Within PBEsol, ScHfSnN in P63mc is found to have a minimum optical phonon frequency ω_min at the Γ point (imaginary modes negative) of 57.60 1/cm, a phonon-limited basal-plane resistivity at room temperature of 14.48 micro-ohm cm, an e-ph resistivity at room temperature (I ∥ c) of 31.96 micro-ohm cm, a λ_e-ph of 0.363 and a 300 K electron mean free path of 8.619 nm.
TiSnF6 in P1 was studied in r2SCAN, where its static relative permittivity equals 28.
A Hf substitutional on In neighboring an In vacancy in c-In2O3 was studied in HSE06 (remark: the host may rearrange around Hf_In–v_In(+1)), where its μ_spin(q = +1) equals 1 Bohr magnetons.
the CaMg26O27 (100) surface in Fm-3m, No. 225 was studied in r2SCAN+rVV10, where its E_surf equals 1.2 J m⁻².
YCo2Ge2 in I4/mmm was studied in r2SCAN, where its Ge 4p PDOS per atom integrated over occupied states equals 3.1 and its barycentre of the filled part of the Ge 4p band referenced to the Fermi energy equals -3.60 eV.
Rh3Zn5 in Cmmm, No. 65 was studied in r2SCAN, where its small-sphere absorption in water over the 400–700 nm range equals 19 μm²/μm³ and its small-sphere absorption in water over the 700–1350 nm range equals 4.9 μm²/μm³.
Within r2SCAN+U, La4MgMn3O12 in P-1, No. 2 is found to have a plasma frequency of 1.79 eV, an rms Fermi velocity ⟨v_F²⟩^(1/2) of 4.76 ×10⁵ m/s, a ρ_0 × λ of 76.1 ×10⁻¹⁶ Ω m², a plasma frequency along the direction where it is lowest of 1.44 eV, a max. plasma freq. of 2.30 eV and a resistivity–mean free path product along the best axis of 44.2 ×10⁻¹⁶ Ω m².
Within r2SCAN, Ir2PtZn4 in Cmmm, No. 65 is found to have a free-carrier plasma energy without interband screening of 4.87 eV, a smallest principal Drude plasma energy ħω_p of 3.69 eV, a lowest bulk plasmon energy of 13.80 eV, a −ε′/ε″ (633 nm) of 0.23, a solar absorptivity of the opaque material of 39 % and a visible transmittance T_vis at a film thickness of 10 nm of 33 %.
CuIn3P2Te2 in P-4m2, No. 115 was studied in r2SCAN, where its mass density equals 5.39 g/cc, its energy above the convex hull of competing phases equals 12 meV per atom and its atomization energy per atom equals 3.16 eV per atom.
YbU4N5 in R-3m, No. 166 was studied in r2SCAN, where its NN U–N separation equals 2.42 Å and its NN Yb–N separation equals 2.45 Å.
InSe3 in P1, No. 1 was studied in Boltzmann equation in the hybrid HSE06+D3 (remark: relaxed again to a volume 10% smaller than its try's), where its ratio of maximum to minimum directional lattice thermal conductivity at room temperature from the Boltzmann transport equation with HSE06 equals 4.27, its relative coherence contribution to the lattice thermal conductivity at room temperature (BTE, HSE06) equals 6.29 %, its average phonon linewidth as a percentage of frequency at room temperature from a BTE calculation at the HSE06 level equals 2.38 %, its HSE06 Boltzmann-transport lattice thermal conductivity κ_l along the poorest-conducting direction at room temperature equals 0.50 W m-1 K-1 and its κ_l,avg (HSE06, T = 300 K) equals 1.14 W m-1 K-1.
Within r2SCAN, alpha-Mg2V2O7 is found to have a Mg rms displacement from equilibrium along a, ⟨u_a²⟩^(1/2), at 298 K of 0.080 Å, an rms vibrational amplitude of Mg in the b direction at 298 K of 0.078 Å, an rms vibrational amplitude of magnesium in the c direction at 298 K of 0.076 Å, a V rms displacement from equilibrium along a, ⟨u_a²⟩^(1/2), at 298 K of 0.067 Å, an rms vibrational amplitude of V in the b direction at 298 K of 0.063 Å and an rms vibrational amplitude of vanadium in the c direction at 298 K of 0.068 Å.
Rh5Al in Cmmm, No. 65 was studied in r2SCAN, where its plasma frequency equals 4.74 eV, its rms Fermi velocity ⟨v_F²⟩^(1/2) equals 3.38 ×10⁵ m/s, its ρ_0 × λ equals 8.10 ×10⁻¹⁶ Ω m², its plasma frequency along the direction where it is lowest equals 3.31 eV, its max. plasma freq. equals 5.34 eV and its resistivity–mean free path product along the best axis equals 6.40 ×10⁻¹⁶ Ω m².
BaYCuSe3 in Cmcm, No. 63 was studied in r2SCAN+rVV10 and r2SCAN, where its mean energy of the longitudinal polar phonons equals 23 meV.
Within HSE06, Mn2SiSe4 in Pnma, No. 62 is found to have a calculated smallest direct band-gap energy E_g,dir of 1.92 eV.
Within HSE06, K3MgV2F9 in P-3m1, No. 164 is found to have a calculated electronic band gap of 4.0 eV.
Within an optimally tuned hybrid (PBE-based), CaBeO2 in P3121, No. 152 is found to have a calculated smallest vertical gap minus fundamental gap at the optimally tuned hybrid level of 0.20 eV, an optimally tuned short-range exact-exchange fraction of 32.3 % and a WF spread Ω for the orbital used to tune the hybrid of 1.03 Å².
FrKI2 in R-3m, No. 166 was studied in TPSS, where its calculated electronic band gap equals 4.0 eV.
Within r2SCAN, La2NiScS5 in Cmc21, No. 36 is found to have a NN Ni–S separation of 2.24 Å, a NN Sc–S separation of 2.56 Å and a NN La–S separation of 2.90 Å.
ScHfZr in I4mm, No. 107 was studied in r2SCAN, where its size of the Hf NMR quadrupolar coupling C_Q equals 399 MHz, its highest NQR transition frequency for Hf equals 85.5 MHz, its principal EFG component V_zz at the Zr site equals -4.13 ×10²¹ V/m², its Zr quadrupolar asymmetry parameter η_Q equals 0.00, its size of the Zr NMR quadrupolar coupling C_Q equals 17.6 MHz and its highest NQR transition frequency for Zr equals 5.28 MHz.
Within LDA, zinc blende BSb is found to have a formation energy from the elements of 0.4 eV per atom.
Within r2SCAN, In4Ga3Sn2 in C2/c, No. 15 is found to have a plasma frequency of 5.40 eV, an rms Fermi velocity ⟨v_F²⟩^(1/2) of 8.20 ×10⁵ m/s, a ρ_0 × λ of 14.8 ×10⁻¹⁶ Ω m², a plasma frequency along the direction where it is lowest of 4.91 eV, a max. plasma freq. of 6.22 eV and a resistivity–mean free path product along the best axis of 11.8 ×10⁻¹⁶ Ω m².
Sr6CuAg2 in C2/m, No. 12 was studied in r2SCAN, where its plasma frequency equals 2.76 eV, its rms Fermi velocity ⟨v_F²⟩^(1/2) equals 4.16 ×10⁵ m/s, its ρ_0 × λ equals 28.5 ×10⁻¹⁶ Ω m², its plasma frequency along the direction where it is lowest equals 2.60 eV, its max. plasma freq. equals 3.00 eV and its resistivity–mean free path product along the best axis equals 24.6 ×10⁻¹⁶ Ω m².
Within PBEsol, BeAg2GeO4 in I-4 is found to have a formation energy from the elements of -1.3 eV per atom.
The (10-10) surface of Fe6NiIr3 in R3m was studied in r2SCAN, where its E_surf equals 2.5 J m⁻².
the TiNb2Mo3 (101) surface in P4/mmm, No. 123 (12.0 Å thick layer) was studied in r2SCAN, where its DOS within ~0.2 eV of E_F equals 1.037 states/eV per atom.
Within r2SCAN, amorphous Mo70W30 (remark: a learned potential made the glass) is found to have a ρ of 12.527 g/cc, an average atomic coordination of 12.968, an average bond length of 2.889 Å and a ΔE_form of 0.347 eV per atom.
LaPtSn in P-6m2 (-2.4% biaxial strain in the (11-20) plane) was studied in HSEsol, where its minimum optical phonon frequency ω_min at the Γ point (imaginary modes negative) equals 89.19 1/cm.
Ba3PbW2O6F8 in P1, No. 1 was studied in r2SCAN (remark: doubtful), where its hole conductivity effective mass (directional harmonic mean) equals 4.164 mₑ.
Fe2NiB3 in R32, No. 155 (keeping the Fe2RuB3 lattice) was studied in PBEsol, where its elastic stiffness coefficient c44 equals 164.6 GPa and its largest atomic spin magnetic moment equals 0.717 Bohr magnetons.
ZnSnP2 in P-4m2, No. 115 was studied in r2SCAN, where its E_above_hull equals 0.0 meV per atom, its atomization energy per atom equals 3.15 eV per atom, its mass density equals 4.52 g/cc and its formation energy per atom including spin-orbit coupling equals -0.270 eV per atom. When ZnSnP2 (I-42d) is measured, the formation enthalpy is -86.6 kJ/mol. When ZnSnP2 (chalcopyrite, I-42d) is measured, the density is 4.52 g/cm³ (298 K, X-ray).
Within HSE06+D3, CuGa15S16 in P3m1, No. 156 is found to have a magnetic moment of 0.0 μ_B/atom.